DFT results

| Formula | Space group | Functional | Magnetic moment [μB/formula unit] |
|---|---|---|---|
| tetragonal ThRhBC | P4/nmm, tetragonal | DFT (r2SCAN) | 0.00 |
| orthorhombic MnCoB2 | Pmc21, orthorhombic | DFT-PBEsol | 1.92 |
| V4BC2 | Cmcm | DFT (r2SCAN) | 0.00 |
| trigonal Ni2Al2Si | P-3m1, trigonal | DFT (r2SCAN) | 0.00 |